With DFT-r2SCAN, we obtain for iridium-193 Mössbauer spectra of IrInSn3 [Pmma, #51] an isomer shift against Ir metal (Ir) of -0.48 mm/s.

With optB88-vdW, we obtain for the Rh2Zn4GeSi (11-20) surface [P-6m2, #187] (t_film = 8.1 Å) a work function of 4.86 eV.

With DFT-r2SCAN, we obtain for DyZn2 [Imma] a rms displacement along one axis at 298 K (Dy) of 0.091 Å and a rms displacement along one axis at 298 K (Zn) of 0.096 Å.

With DFT-r2SCAN, we obtain for SrAl2O(BO3)2 [R32] an energy above hull of 23 meV/atom, a cohesive energy of 6.50 eV/atom and a density of 2.73 g/cm³.

With DFT-r2SCAN, we obtain for the NdSc(PO4)2 (100) surface [I-4m2, #119] (remark: 4f levels left out) a surface ionization energy of 7.46 eV.

With DFT-r2SCAN, we obtain for Mg2PtNpO8 [Cmmm] a mean Bader charge (Mg) of 1.77 e, a mean Bader charge (Pt) of 2.00 e, a mean Bader charge (Np) of 2.84 e and a mean Bader charge (O) of -1.05 e.

Calculations on ZnPbF6 [R-3] (+3% uniaxial strain along [1-100]) with DFT-r2SCAN yield a computed smallest direct gap of 2.524 eV.

With DFT-r2SCAN, we obtain for NbNi12Ga3 [P4/mmm, #123] a bulk modulus of 210 GPa.